First-principles data

Eu2Re6S11 (R-3c); DFT-r2SCAN; elastic constant (C11) 88.7 GPa; elastic constant (C12) 33.5 GPa; elastic constant (C13) 52.6 GPa; elastic constant (C33) 149 GPa; elastic constant (C44) 41.8 GPa; elastic constant (C14) -8.8 GPa
SrPbP (#129), under 1.5 GPa; DFT-PBEsol; lowest optical phonon at the zone centre (negative if imaginary) 39.18 cm⁻¹
TaSi$_{2}$ (10$\bar{1}$0) [P6$_{4}$22] contact to ZrSe$_{3}$ (001) [P2$_{1}$/m]; r²SCAN+rVV10 with HSE06 band edges (remark: this method failed a lab check: a barrier's change between two metals on one substrate); electron barrier 0.21 eV; hole barrier 0.74 eV
TiMo$_{3}$ (#225), +3% biaxial strain parallel to (111), zero out-of-plane strain; DFT-r2SCAN; density of states within about 0.2 eV of the Fermi level 0.849 states/eV per atom; mean Fermi velocity 5.312 10⁵ m/s; energy relative to the unstrained cell 38.51 meV/atom; mean in-plane stress, positive in tension 12.83 GPa
Li$_{4}$Ce$_{3}$YSe$_{8}$ (#166); DFT-r2SCAN; mean Bader charge (Li) 0.91 e; mean Bader charge (Ce) 1.79 e; mean Bader charge (Y) 1.97 e; mean Bader charge (Se) -1.37 e
Hf2TaRu (P4/mmm); DFT-HSE06 (remark: doubtful: it includes the strain energy of another functional's geometry); energy of formation -0.4 eV per atom
AgPtAsS$_{2}$ (#36); DFT-r2SCAN; highest polar longitudinal frequency 377 cm-1
TaCo6Cu (P4/mmm), +3% uniaxial strain along [001], other dimensions held; DFT-PBEsol; mean distance to the nearest neighbour 2.507 Å; shortest distance from Ta to its first shell of neighbours 2.530 Å; longest distance from Ta to its first shell of neighbours 2.606 Å